Calculated properties

PBEsol gives AlZn2V [P4/mmm] a cell volume of 54.20 Å³, a number of formula units Z of 1 and a volume per atom of 13.55 Å³.
r²SCAN gives Pt4Au5P [P-42m] a unit cell volume (20 atoms) of 334.2 Å³.
PET-MAD-S 1.6 (machine-learned potential) gives ZnGeO3 ilmenite a cell volume V (hexagonal axes, 30 atoms) of 295.8 Å³ and a volume per atom of 9.859 Å³.
PBE predicts that GdH3O3 [P6_3/m] has a unit-cell volume of 129.1 Å³ and a number of formula units Z of 2.
WC predicts that B2 YMg has a unit cell volume (2 atoms) of 53.16 Å³ and a volume per atom of 26.58 Å³.
r²SCAN gives CuZrHf [P4/nmm] a volume of the unit cell of 113.5 Å³ and a number of atoms in the cell of 6.
GFN1-xTB (tight binding) gives Ga2InP3 [I-4m2] a conventional cell volume of 281.2 Å³ and a number of atoms in the cell of 12.
LDA predicts that LuSi [Cmcm] has a unit cell volume of 150.4 Å³ and a number of formula units Z of 4.